Computed values

[PBEsol] Pd2GeSi [P21]: unit cell volume (8 atoms) = 119.2 Å³